Computed values

4H-SiC, doped with 10^17 cm⁻³ Mg, grown at 1700 °C with anion share 1 / VASP (PBEsol) / acceptor level measured from the valence-band edge 0.303 eV / supersaturation of the dopant 0.479 eV
4H-SiC sample with 10^19.5 aluminum impurity atoms per cubic centimeter, grown at an anion share of 1 and a temperature of 1850 °C / HSE06 with charged-cell correction / acceptor level measured from the valence-band edge 0.213 eV
magnesium-doped CuGaSe2 with a dopant concentration of 10^19 cm⁻³, grown at 850 °C and a hydrogen partial pressure of 10^0 bar with anion and copper shares of 1 and 1 respectively / VASP (PBEsol with hybrid band edges) / acceptor level measured from the valence-band edge 0.0408 eV / log10 of the compensating charge density in cm⁻³ 20.37
30% CuGaSe2-alloyed CuInSe2:Mg (N_Mg = 10^17 cm⁻³, T_growth = 600 °C, anion share = 1, Cu share = 1) / VASP (PBEsol) / acceptor level measured from the valence-band edge 0.0393 eV
Cu2O, doped with 10^18 cm⁻³ Sr, grown at 900 °C with anion share 0.2 and 10^−2 bar of hydrogen, annealed at 400 °C / VASP (PBEsol) (remark: hydrogen from H2 or its compound with the anion, whichever gives it the lower chemical potential) / acceptor level measured from the valence-band edge 0.145 eV
Ga2O3 with Mg impurities at 10^18.5 cm⁻³, grown at 475 °C under conditions corresponding to 1 on a scale from anion-poor (0) to anion-rich (1) / VASP (PBEsol with hybrid band edges) / acceptor level measured from the valence-band edge 1.14 eV
CuScO2 containing 10^19.6 Ca atoms/cm³, grown at 350 °C, anion richness 1 (0 = anion-poor, 1 = anion-rich) and copper share 1 / our DFT code (r2SCAN) / acceptor level measured from the valence-band edge 0.256 eV
GaSb with Zn impurities at 10^19.95 cm⁻³, grown at 700 °C under conditions corresponding to 0.9 on a scale from anion-poor (0) to anion-rich (1) / HSE (33% exact exchange) with PBEsol spin-orbit shift / acceptor level measured from the valence-band edge 0.0106 eV
30% WSe2-alloyed WS2 (dopant: Nb at 10^20.55/cm³, T_growth: 1100 °C, anion share: 0.8, hydrogen pressure during growth: 10^0 bar) / HSE06 with charged-cell correction (remark: hydrogen from H2 or its compound with the anion, whichever gives it the lower chemical potential) / acceptor level measured from the valence-band edge 0.166 eV
ZnTe–MgTe alloy (34% MgTe) doped with Na to 10^17.7 cm⁻³, grown at 1000 °C, anion share 1 and a hydrogen partial pressure of 10^−1 bar, with a post-growth anneal at 500 °C / VASP (PBEsol with hybrid band edges) / acceptor level measured from the valence-band edge 0.104 eV
BAs, doped with 10^19.43 cm⁻³ Be, grown at 700 °C with anion share 0.25 / HSE (25% exact exchange, 33% in cubic BN) / acceptor level measured from the valence-band edge 0.0488 eV
CuI:S,Cd ([S] = 10^15.1 cm⁻³, [Cd] = 10^15 cm⁻³) grown at 350 °C with anion share 0.75 / HSE (33% exact exchange) with PBEsol spin-orbit shift / acceptor level measured from the valence-band edge 0.294 eV
Ge–45% Si alloy grown at 600 °C with Ga and Sn concentrations of 10^19.5 and 10^20 cm⁻³ respectively / HSE (25% exact exchange in Si, 33% in Ge) / acceptor level measured from the valence-band edge 0.0285 eV
silicon (dopant: cadmium, concentration: 10^20.4 atoms/cm³, growth temperature: 650 °C) / our DFT code (r2SCAN) / acceptor level measured from the valence-band edge 0.150 eV / supersaturation of the dopant 1.91 eV
GeO2 grown in a hydrogen ambient (10^0 bar, 1230 °C, anion share 1) with Ga at a doping level of 10^15 cm⁻³ and given a post-growth anneal at 1230 °C / HSE (33% exact exchange) with charged-cell correction (remark: hydrogen from H2 or its compound with the anion, whichever gives it the lower chemical potential) / acceptor level measured from the valence-band edge 0.682 eV
CuBr with Li impurities at 10^15.1 cm⁻³, grown at 200 °C under conditions corresponding to 1 on a scale from anion-poor (0) to anion-rich (1) / HSE (33% exact exchange) with PBEsol spin-orbit shift / acceptor level measured from the valence-band edge 0.238 eV
BP with Be impurities at 10^19.55 cm⁻³, grown at 1100 °C under conditions corresponding to 0.2 on a scale from anion-poor (0) to anion-rich (1) / HSE (25% exact exchange, 33% in cubic BN) / acceptor level measured from the valence-band edge 0.0820 eV
AlN grown in a hydrogen ambient (10^0 bar, 1000 °C, anion share 1) with Mg at a doping level of 10^16.5 cm⁻³ and given a post-growth anneal at 1000 °C / VASP (PBEsol with hybrid band edges) (remark: hydrogen from H2 or its compound with the anion, whichever gives it the lower chemical potential) / acceptor level measured from the valence-band edge 1.22 eV
WSe2, doped with 10^18 cm⁻³ Ti, grown at 1100 °C with anion share 0.1 / VASP (PBEsol) / acceptor level measured from the valence-band edge 0.195 eV / log10 dopant solubility [cm^-3] 19.67 / supersaturation of the dopant -0.564 eV
GaN with 25% AlN, doped with 10^16 cm⁻³ Mg, grown at 950 °C with anion share 1 and 10^0 bar of hydrogen, annealed at 950 °C / VASP (PBEsol with hybrid band edges) (remark: hydrogen from H2 or its compound with the anion, whichever gives it the lower chemical potential) / acceptor level measured from the valence-band edge 0.702 eV
4H-SiC, doped with 10^19.6 cm⁻³ Al and 10^19.8 cm⁻³ Ge, grown at 1750 °C with anion share 1 / HSE06 with charged-cell correction / acceptor level measured from the valence-band edge 0.213 eV
AlN:Mg,In ([Mg] = 10^19 cm⁻³, [In] = 10^19 cm⁻³) grown at 700 °C with anion share 1 / VASP (PBEsol with hybrid band edges) / acceptor level measured from the valence-band edge 1.22 eV
4H-SiC, doped with 10^17 cm⁻³ In, grown at 1700 °C with anion share 1 / VASP (PBEsol) / acceptor level measured from the valence-band edge 0.274 eV / supersaturation of the dopant 1.16 eV